Computed values

1. Re2Ni3Ge (P-3m1): DFT (r2SCAN) calculated density 13.61 g/cc, crystal binding energy relative to isolated atoms 5.45 eV per atom, DOS at the Fermi level 0.82 per eV per atom
2. ZrURb2O6 (Fm-3m): DFT (LDA) calculated direct gap Eg^dir 2.16 eV
3. K2NiF4-type RuBa2O4(001) surface (I4/mmm): r²SCAN+rVV10 surface energy 0.63 J/m²
4. NiLiSi2O6 (C2/c): DFT (r2SCAN) calculated density 3.68 g/cc, energy above the convex hull of competing phases 65 meV/atom, crystal binding energy relative to isolated atoms 5.65 eV per atom
5. SnGeSi2O8 (P1): DFT (PBEsol) shear modulus (VRH average) 21.28 GPa, aggregate Young's modulus Y (VRH) 40.65 GPa, max. Γ phonon freq. (computed cell) 1127 1/cm, VRH Poisson's ratio -0.045, vL (polycrystal) 3.483 km s⁻¹, aggregate shear-wave velocity VS 2.515 km s⁻¹
6. OsSrSi (P4/nmm): DFT (r2SCAN) calculated density 6.74 g/cc, crystal binding energy relative to isolated atoms 5.33 eV per atom, DOS at the Fermi level 0.31 per eV per atom
7. NbTiInN4 (Ima2): DFT (r2SCAN) heat of formation -0.83 eV per atom
8. Cr2In2O7 (I-4): r²SCAN+U net magnetic moment μ 0.36 μB/atom